Computed values

Calculations on Pd3PtSi4 (Pm) with r2SCAN meta-GGA yield a second-order elastic constant C11 of 268 GPa, a second-order elastic constant C12 of 128 GPa, a second-order elastic constant C13 of 111 GPa, a second-order elastic constant C22 of 212 GPa, a second-order elastic constant C23 of 150 GPa and a second-order elastic constant C33 of 267 GPa.